We ran r2SCAN+rVV10 on PtTe [R-3m] and found that its single-layer strain on separation from the parent crystal is -1.1 %, its basal spacing of the crystal is 6.74 Å and its closest interlayer contact distance is 3.61 Å.